When Hf2RhZn (P4/mmm) is calculated with r²SCAN, the permittivity at 633 nm (ε1) is 1.5 and the permittivity at 633 nm (ε2) is 21.
We ran r²SCAN+rVV10 on BaAg2SiSe2S2 (C2) and found that its mean electron effective mass is 0.26 m_e.
When α-lithium hexahydroaluminate is calculated with HSE06, the calculated least direct gap is 4.92 eV and the calculated band gap with spin-orbit coupling is 4.67 eV.
We ran r²SCAN on shimazakiite-4O (calcium pyroborate) and found that its elastic constant (C11) is 120 GPa, its elastic constant (C12) is 54.9 GPa, its elastic constant (C13) is 65.8 GPa, its elastic constant (C22) is 197 GPa, its elastic constant (C23) is 65.2 GPa and its elastic constant (C33) is 159 GPa.
When K2Y4Cu4S9 (C2/m) is calculated with r²SCAN shifted to the HSE06 gap, the calculated onset above band gap is 1.09 eV, the onset of direct absorption at 10 per μm is 3.41 eV, the direct absorption at 589 nm is 0.10 per μm and the efficiency of an ideal solar cell 0.5 μm thick by direct absorption is 8.5 %.
When Th2Mn2Co15 (R-3m) is calculated with r²SCAN+DMFT at 600 K with a fixed double counting, paramagnetic, the paramagnet's gap by DMFT is 0.0 eV, the largest instantaneous local moment along one axis by DMFT is 3.30 μB and the lasting local moment by DMFT is 2.96 μB.
When VSiO3 (R-3) (double counting: following, bands: r2scan, kelvin: 600) is calculated with r²SCAN+DMFT at 600 K, paramagnetic, the gap of the paramagnet by DMFT is 3.2 eV, the paramagnet's largest lasting local moment along one axis by DMFT is 2.89 μB and the largest instantaneous local moment along one axis by DMFT is 2.96 μB.
When a (21-31)-oriented surface of ThFeCo4 (P-6m2) is calculated with r²SCAN, the surface energy is 2.0 J/m2.
We ran r²SCAN on a neutral vacant oxygen site (Va(O)) in Ac3Al2RhO9 (P-3m1) (site 6i at 0.17 0.83 0.18, O-rich) and found that its unrelaxed formation energy is 5.17 eV and its change of net moment is 0.0 μB.
When gamma-manganese tetraphosphide is calculated with r²SCAN shifted to the HSE06 gap, the calculated onset above band gap is 0.23 eV, the onset of direct absorption at 10 per μm is 2.30 eV, the direct absorption at 589 nm is 8.3 per μm and the efficiency of an ideal solar cell 0.5 μm thick by direct absorption is 22.2 %.
When Pd12Sn3Si (P4/mmm) is calculated with r²SCAN, the nearest neighbours (Pd–Pd) is 2.69 Å, the nearest neighbours (Pd–Si) is 2.69 Å and the nearest neighbours (Pd–Sn) is 2.81 Å.
We ran r²SCAN with HSE06 band edges on substitutional lithium on the beryllium site (Li(Be)) in Cu2BeSnSe4 (I-4) and found that its unpaired electrons (charge 0) is 1 and its unpaired electrons (charge -1) is 0.00.
When Ga3Al5PAs7 (Pm) (+1.6% uniaxial strain along [001]) is calculated with PBEsol, the hole mass (harmonic mean over directions) is 0.185 m_e, the energy relative to the unstrained cell is 2.157 meV/atom and the uniaxial stress, positive in tension is 1.965 GPa.
When CsNaZn3O4 (Cm) is calculated with r²SCAN, the formation energy is -1.5 eV/atom.
We ran r²SCAN on V2MoCr3 (Cmmm) and found that its reflectance (450 nm) is 59 %, its reflectance (550 nm) is 59 %, its reflectance (633 nm) is 56 % and its reflectance (650 nm) is 56 %.
We ran r²SCAN+rVV10 on stannite-type Cu2CdSnTe4 and found that its mean phonon frequency (Cu) is 123 cm-1, its mean phonon frequency (Cd) is 95 cm-1, its mean phonon frequency (Sn) is 129 cm-1 and its mean phonon frequency (Te) is 113 cm-1.
When NiSeO4 (nickel selenate) (C2/c) is calculated with r²SCAN+U, the energy above hull is 124 meV/atom and the density is 4.02 g/cm³. Experiment gives NiSeO4 (NiSO4 type, Cmcm) a density of 4.808 g/cm³ (298 K, X-ray density, X-ray powder diffraction).
When Co3Ir (I4/mmm) is calculated with r²SCAN, the permittivity at 633 nm (ε1) is -7.0 and the permittivity at 633 nm (ε2) is 26.
When CsCl-type NdHg(111) on trirutile ZnSb2O6(101) is calculated with r²SCAN+rVV10, the shortest distance across is 2.21 Å and the interface dipole is -2.89 eV.
When ScVIr2Sb2 (Pmn21) is calculated with r²SCAN, the mean Bader basin volume (Sc) is 10.8 Å³, the mean Bader basin volume (V) is 11.1 Å³, the mean Bader basin volume (Ir) is 24.6 Å³ and the mean Bader basin volume (Sb) is 23.1 Å³.
When Y3Ni2 (R-3) is calculated with r²SCAN, the permittivity at 633 nm (ε1) is -4.3 and the permittivity at 633 nm (ε2) is 20.
We ran PBEsol on CoNi7 (Fm-3m) and found that its electron phonon coupling lambda (carriers by spin, minority) is 0.37 and its transport electron phonon coupling (carriers by spin, minority) is 0.41.
When a-Si27.9Y10.8O39.8N21.4 is calculated with r²SCAN (remark: a learned potential made the glass), the static dielectric constant is 9.90.
When CuFe5O8 (F-43m) is calculated with PBEsol+U, the strongest infrared line is 315 cm-1, the strongest infrared line's intensity is 4765 km/mol, the total infrared intensity is 11506 km/mol and the highest polar longitudinal frequency is 589 cm-1.